First-principles data

[hybrid DFT (HSE06)] PbNi2ScO6 (R3, #146): calculated single-spin-channel band gap = 3.29 eV
[hybrid DFT (HSE06)] Cs3KHg2F9 (P-3m1, #164): calculated single-spin-channel band gap = 4.50 eV
[hybrid DFT (HSE06)] Sr3Fe2ZrO9 (P-3m1, #164): calculated single-spin-channel band gap = 2.54 eV
[hybrid DFT (HSE06)] Rb3Ag2MnBr8 (P-3m1, #164): calculated single-spin-channel band gap = 4.41 eV